DFT results

At the r2SCANh level, AgAsSe2 (space group R-3m, rhombohedral) shows a formation enthalpy of -0.1 eV atom⁻¹. Measurements on AgAsSe2 (phase not stated) find a formation enthalpy of -54.4 kJ/mol, or -0.141 eV/atom (298 K, EMF).
At the r2SCAN level, the Sc-Al-Sn compound ScAl2Sn (space group I4/mmm, tetragonal) shows an unscreened intraband plasma energy of 5.29 eV, a smallest principal value of unscreened ħω_p of 5.23 eV, a lowest plasmon excitation energy of 14.98 eV, a solar absorptance of an opaque sample of 36 %, a visible light transmittance of a 10 nm film of 9 % and a width of the energy range where the principal components of Re ε differ in sign of 0.00 eV.
At the HSE06 level, SiC (silicon carbide) (space group Aem2, orthorhombic) shows a calculated E_g^dir of 3.15 eV, a mass density of 3.20 g cm⁻³ and a ΔE vs. competing phases of 42 meV/atom. Experimentally, SiC (3C, F-43m) has a smallest direct gap of 6.0 eV (298 K). Experimentally, SiC (phase not stated) has a density of 3.2 g/cm³ (fiber).
According to r2SCAN, Li2MgPt2Si2 (lithium magnesium platinum silicide) (space group R-3m, rhombohedral) has a C_abs/V of a small sphere in water (400–700 nm) of 25 μm²/μm³ and a C_abs/V of a small sphere in water (700–1350 nm) of 3.9 μm²/μm³.
At the r2SCAN+rVV10 level, Cs2NiRh2Se4 (cesium nickel rhodium selenide) (space group Fmmm, orthorhombic) shows a calculated bandgap of 0.4 eV.
According to r2SCAN+SOC, In substituting for Zn in Zr5ZnSn3 (space group P63/mcm) (1 in 4) has an average DOS within approximately ±0.4 eV of the Fermi level of 0.670 states/eV per atom.
At the r2SCAN level, LaLuGa2O6 (space group Ibca) shows a formation enthalpy of -3.0 eV atom⁻¹.
At the r2SCAN level, Ga2AlP3 (space group P3m1) shows a magnetic moment of 0.0 Bohr magnetons per atom.
At the r2SCAN level, CsRbCdF4 (space group I4mm) shows a formation enthalpy of -2.8 eV atom⁻¹.
According to LDA, LiCl (lithium chloride) (space group P63mc, hexagonal) has a ΔE relative to the B1 phase of 34.47 meV/atom.
At the HSE06 with spin–orbit coupling level, conduction electrons in Ga2TeSe2 (space group Cc, monoclinic) shows a max. power factor/τ (T = 300 K) of 17 ×10¹⁰ W/(m K² s), a max. power factor/τ (T = 600 K) of 44 ×10¹⁰ W/(m K² s) and a max. power factor/τ (T = 900 K) of 68 ×10¹⁰ W/(m K² s).
At the r2SCAN level, the Mg-Au-Al compound MgAu2Al (space group P4/mmm, tetragonal) shows a calculated band gap in the presence of spin-orbit coupling of 0.00 eV.
According to r2SCAN+rVV10, Fm-3m GeTe(111) on R-3m Sb2Te3(0001) has a work per unit area to separate the interface into two free surfaces of 0.48 J/m2 and a shortest nearest-neighbor distance across the interface of 3.14 Å.
At the r2SCAN level, Zn3WN4 (zinc tungsten nitride) (space group Pmn21, orthorhombic) shows an average LO phonon energy of 67 meV.
According to r2SCAN, the Rb-Mg-Pb compound Rb2Mg5Pb3 (space group I4/mmm, tetragonal) has a CIE 1976 lightness of 80, an a* value of -3, a CIE b* of 0.00 and a CIELAB chroma of 3.
At the r2SCAN level, CuAlSnSe4 (copper aluminum tin selenide) (space group I-4, tetragonal) shows a wavenumber of the lowest-lying optical phonon at the Brillouin zone centre (negative if imaginary) of 67.02 cm⁻¹, a directionally averaged lattice thermal conductivity κ_L at 300 K of 4.928 W/m·K, a phonon thermal conductivity perpendicular to the c-axis at 300 K of 4.388 W/m·K, a lattice thermal conductivity in the c direction at 300 K of 6.008 W/m·K and a mean phonon thermal conductivity κ_ph at 300 K, excluding phonon-isotope scattering of 5.008 W/m·K.
According to r2SCAN, CaMgInSn (space group Pmmm) has an electronic density of states N(E_F) with SO coupling of 0.33 per eV per atom.
According to r2SCAN with HSE06 band edges, Mg on Y's site in Y3ScO6 (space group Ia-3) (in the growth that favours it most) (remark: further charges may be stable) has a formation energy ΔE_f with the Fermi level at the center of the bandgap of 0.67 eV.
According to r2SCAN, PdCu2Zn8 (space group Imm2) has a 450 nm reflectance of 62 %, a 550 nm reflectance of 63 %, a 633 nm reflectance of 64 % and a 650 nm reflectance of 66 %.
At the PBEsol level, Ba2ZnSbO6 (space group Fm-3m, cubic) (remark: doubtful) shows a λ_ep of 0.396 and an average distance an electron travels between collisions at 300 K of 1.901 nm.
At the r2SCAN level, the (100) face of MgV6O15 (magnesium vanadium oxide) (space group Cm, monoclinic) (terminated by a half-occupied layer of O, with O and O beneath and, on the other side, terminated by a half-occupied layer of O, with O and Mg beneath) shows an averaged surface energy E_surf of 0.51 J/m2 and a mean direction-averaged surface stress (tensile positive) of 0.2 N/m.
At the r2SCAN with spin–orbit coupling level, mobile holes (h⁺) in CaAl12O19 (CA6) (space group P63/mmc, hexagonal) shows a thermoelectric power at 900 K and a carrier density of 1e+18 cm⁻³ of 664 uV/K, a thermoelectric power at 900 K and a carrier density of 1e+19 cm⁻³ of 465 uV/K, a thermoelectric power at 900 K and a carrier density of 1e+20 cm⁻³ of 267 uV/K and a thermoelectric power at 900 K and a carrier density of 1e+21 cm⁻³ of 78 uV/K.
According to r2SCAN+U, Ba3FeTa2O9 (barium iron tantalum oxide) (space group C2/m, monoclinic) has a formation enthalpy of -3.2 eV atom⁻¹.
According to G0W0 from r2SCAN, with spin-orbit coupling where it matters, averaged at 300 K, over all directions, Hf3TeSe5 (space group P31m, trigonal) (start: r²SCAN, carriers: electrons) has a mean G₀W₀ electron effective mass of 0.53 mₑ.